{"formula": "Co3ScLu2C6", "sg": "C2, no. 5", "xc": "N12", "unit cell volume (24 atoms) [Å³]": 257.5, "volume per atom [Å³]": 10.73}
{"formula": "HgZnI4", "sg": "P-4m2, no. 115", "xc": "PBE+D3(BJ)", "unit cell volume (6 atoms) [Å³]": 226.5, "volume per atom [Å³]": 37.75}
{"formula": "W5TaTi2", "sg": "C2/m, no. 12", "xc": "SevenNet-l3i5 (machine-learned potential)", "unit cell volume [Å³]": 260.7, "number of formula units Z": 2}
{"formula": "ZrMnCoNi", "sg": "F-43m", "xc": "r²SCAN", "unit cell volume [Å³]": 232.3, "number of formula units Z": 4}
{"formula": "Sr2LaRuO6", "sg": "R-3", "xc": "PBE0", "remark": "not the ground state", "unit cell volume (hexagonal axes, 30 atoms) [Å³]": 439.8, "volume per atom [Å³]": 14.66}
{"formula": "CoCrNb2", "sg": "P4/mmm, no. 123", "xc": "BEEF-vdW", "unit cell volume [Å³]": 58.42, "number of atoms in the cell": 4}
{"formula": "copper aluminum ditelluride", "sg": "I-42d, no. 122", "xc": "BEEF-vdW", "unit cell volume (16 atoms) [Å³]": 459.4}
{"formula": "HfBi2SrO6", "sg": "R3, no. 146", "xc": "HISS", "unit cell volume (hexagonal axes) [Å³]": 482.4, "number of formula units Z": 3}
{"formula": "Al2AsSb", "sg": "R3m", "xc": "PBEsol", "unit cell volume (hexagonal axes) [Å³]": 315.0, "number of atoms in the cell": 12, "volume per atom [Å³]": 26.25}
{"formula": "AlScN2", "sg": "P4/mmm, no. 123", "xc": "PBE", "unit cell volume [Å³]": 40.62, "number of formula units Z": 1}
{"formula": "RbO3I", "sg": "R3m, no. 160", "xc": "LDA", "unit cell volume (hexagonal axes) [Å³]": 248.2, "number of atoms in the cell": 15}
{"formula": "Y2PtAu", "sg": "Fm-3m", "xc": "LDA", "unit cell volume (16 atoms) [Å³]": 332.9}
{"formula": "fcc Ir", "sg": "Fm-3m", "xc": "PW91", "unit cell volume (4 atoms) [Å³]": 58.17}
{"formula": "InHgAsSe", "sg": "R3m, no. 160", "xc": "LDA", "unit cell volume (hexagonal axes, Z = 3) [Å³]": 331.2}
{"formula": "sodium ditelluride", "sg": "P6_3/mmc, no. 194", "xc": "r2SCAN+rVV10", "unit cell volume (Z = 2) [Å³]": 250.6}
{"formula": "VGe", "sg": "P2_13, no. 198", "xc": "r²SCAN", "unit cell volume [Å³]": 113.5, "number of formula units Z": 4, "volume per atom [Å³]": 14.19}
{"formula": "Rb2RuNOF5", "sg": "I4mm", "xc": "optB86b-vdW", "unit cell volume (Z = 2) [Å³]": 324.4}
{"formula": "AlInAuCuTe4", "sg": "I-4, no. 82", "xc": "HISS", "unit cell volume [Å³]": 477.8, "number of formula units Z": 2}
{"formula": "Ca2Cu2PAs", "sg": "P-6m2", "xc": "HISS", "unit cell volume [Å³]": 115.7, "number of atoms in the cell": 6}
{"formula": "Cs2SnAs2S6", "sg": "P-3m1", "xc": "r2SCAN+rVV10", "unit cell volume (Z = 1) [Å³]": 310.1, "volume per atom [Å³]": 28.19}
{"formula": "Na2PbZn3Cl12", "sg": "P-31m", "xc": "rev-vdW-DF2", "unit cell volume (Z = 1) [Å³]": 421.9, "volume per atom [Å³]": 23.44}
{"formula": "CaCu5-type Co5La", "xc": "r²SCAN", "unit cell volume (Z = 1) [Å³]": 87.90}
{"formula": "Sn2NiLa", "sg": "Cmcm, no. 63", "xc": "PBEsol", "unit cell volume (Z = 4) [Å³]": 365.6}
{"formula": "InTaP2O12S", "sg": "Cc, no. 9", "xc": "r²SCAN", "unit cell volume (Z = 4) [Å³]": 994.8}